Calculations on KZnBi in P4/nmm with PET-OMAD-S+D3(BJ) (machine-learned potential) yield an elastic stiffness c44 of 8.28 GPa, a polycrystalline Poisson's ratio ν (Hill average) of 0.301, a polycrystalline longitudinal elastic wave velocity v_l of 2.705 km s⁻¹, a transverse sound velocity v_t of the polycrystalline aggregate of 1.443 km s⁻¹ and a θ_D from the mean sound velocity of 158.9 K.

With PET-OMat-S (machine-learned potential), we obtain for GaCr4 in I4/m, tetragonal an elastic stiffness c44 of 107.5 GPa, a polycrystalline Poisson's ratio ν (Hill average) of 0.289, a polycrystalline longitudinal elastic wave velocity v_l of 6.512 km s⁻¹, a transverse sound velocity v_t of the polycrystalline aggregate of 3.549 km s⁻¹ and a θ_D from the mean sound velocity of 514.0 K.